Computed values

Formula	Space group	System	Functional	Remark	Result
La₂Ni₅Ir₅	Pmmm, No. 47	-	r²SCAN	-	hyperbolic bandwidth 0.00 eV; average interband contribution to Im(ε) in the 800–2500 nm range 59
SnVO₄	I4₁md, No. 109	-	r2SCAN+U	-	Sn c-axis RMS displacement at 298 K 0.052 Å; u_rms,⊥c(Sn, 298 K) 0.060 Å; V c-axis RMS displacement at 298 K 0.058 Å; u_rms,⊥c(V, 298 K) 0.078 Å; O c-axis RMS displacement at 298 K 0.065 Å; u_rms,⊥c(O, 298 K) 0.076 Å
a-As₄₇Te₅₃	-	-	r2SCAN+rVV10	a learned potential made the glass	average Born dynamical charge of arsenic 0.76 e; average Born dynamical charge of tellurium -0.68 e
film of CaZn₂P₂(0001) [P3̄m1] on Al₂O₃(0001) [R3̄c]	-	-	r2SCAN+rVV10 with HSE06 band edges	-	valence band discontinuity ΔE_v (positive if higher in CaZn₂P₂) 2.93 eV; conduction band discontinuity ΔE_c (positive if higher in CaZn₂P₂) -3.77 eV
Ca(001) on V-terminated 211 MAX-type V₂AlC(0001)	-	-	r2SCAN+rVV10	-	work of separation 2.14 J m⁻²; work of adhesion (capped at twice the metal surface energy) 1.10 J m⁻²; contact angle 0 °; interface spacing 2.72 Å
ZnInGaTe4	I-4	-	r2SCAN+D3(BJ)	-	cell volume per atom 32 Å³ per atom
Rb₂UBr₄F₂	C2/m, No. 12	-	HSE06	-	largest absolute integrated magnetization in any U atomic sphere 1.59 Bohr magnetons
NaCuZrTeSe₂	Cmcm, No. 63	-	r²SCAN	-	Cu 3d projected DOS at the Fermi level (states/eV per Cu atom) 0.011; Zr 4d projected DOS at the Fermi level (states/eV per Zr atom) 0.20; Te 5s projected DOS at the Fermi level (states/eV per Te atom) 0.001; Te 5p projected DOS at the Fermi level (states/eV per Te atom) 0.028; Se 4p projected DOS at the Fermi level (states/eV per Se atom) 0.016
AgHg₂InSe₄	I4̄2m, No. 121	-	r2SCAN+rVV10	-	magnetic moment 0.0 μ_B/atom
Ba₃Au₄Bi₂	C2/m, No. 12	-	r2SCAN+rVV10	-	intensity reflection coefficient at 450 nm 40 %; intensity reflection coefficient at 550 nm 51 %; intensity reflection coefficient at 633 nm 47 %; intensity reflection coefficient at 650 nm 46 %
AgAu₇In₂Sb₂	C2/m, No. 12	-	r²SCAN	-	d_NN(Au–In) 2.69 Å; d_NN(Au–Sb) 2.78 Å; d_NN(Ag–Au) 2.86 Å
ThNiAs	I4₁md, No. 109	-	r²SCAN	-	cell volume per atom 20 Å³ per atom
F-43m InAs(110) on R-3 CaSnO3(01-12)	-	-	r2SCAN+rVV10	-	work of separation 0.665 J m⁻²; minimum distance across the interface d_min 2.19 Å; interface dipole 0.897 eV
Ba₃Pd₃Au	C2/m, No. 12	-	r²SCAN	-	theoretical fundamental gap including spin–orbit effects 0.00 eV
KIr(PO₄)₂	C2/m, No. 12	-	r²SCAN	-	convex hull distance ΔE_hull 8 meV atom⁻¹; atomisation energy per atom 5.01 eV per atom; density ρ 4.23 g/cm^3; formation energy E_f calculated with spin–orbit coupling (SOC) -1.900 eV per atom; cohesive energy including spin-orbit coupling 4.96 eV per atom
amorphous Ta50Ti35Bi15 oxide	-	-	r2SCAN+rVV10	a learned potential made the glass; this method failed its lab check; its conductivities tend to be low	k_AF (T = 300 K) 0.730 W/m·K; thermal diffusivity κ/(ρc) at room temperature 0.316 mm²/s
CoCuAl	I4mm	-	LDA	doubtful: it includes the strain energy of another functional's geometry	E_f -0.2 eV per atom
Au₂O₃(110) [Fdd2] with a PbTiO₃(110) [Pm3̄m] overlayer	-	-	r2SCAN+rVV10	-	minimum distance across the interface d_min 1.95 Å
V₂Mo₂C₃	C2/m, No. 12	-	r²SCAN	-	L* 77; a* coordinate in CIELAB color space 1; CIELAB b* (+ yellow, − blue) 0.00; metric chroma C*_ab 1
TiSe	P-6m2	(11-20) surface	r2SCAN+D4	-	workfunction 3.8 eV
Cs₂Sc₂Sb₂S	I4/mmm, No. 139	-	r2SCAN+rVV10	-	intensity reflection coefficient at 450 nm 37 %; intensity reflection coefficient at 550 nm 35 %; intensity reflection coefficient at 633 nm 30 %; intensity reflection coefficient at 650 nm 29 %
Sr2AgAu4Al3	P-4m2	-	r²SCAN	-	intensity reflection coefficient at 450 nm 68 %; intensity reflection coefficient at 550 nm 72 %; intensity reflection coefficient at 633 nm 76 %; intensity reflection coefficient at 650 nm 76 %
MgHg₂ZnS₄	R3m, No. 160	-	HISS	-	theoretical band gap E_g 2.0 eV
BaPd(SO₄)₂	C2/m, No. 12	-	r²SCAN	-	vibrational contribution to the free energy at 50 K 87 meV atom⁻¹; vibrational contribution to the free energy at 100 K 85 meV atom⁻¹; vibrational contribution to the free energy at 200 K 73 meV atom⁻¹; vibrational contribution to the free energy at 298 K 55 meV atom⁻¹; vibrational contribution to the free energy at 600 K -34 meV atom⁻¹; vibrational contribution to the free energy at 1000 K -202 meV atom⁻¹